Calculated properties

Within r2SCAN meta-GGA, cubanite (CuFe2S3) (Pnma) (at 300 kelvin) is found to have an a-axis lattice thermal conductivity of 6.6 W/(m·K), a κ_L,b of 6.6 W/(m·K) and a lattice thermal conductivity along the c axis of 6.7 W/(m·K).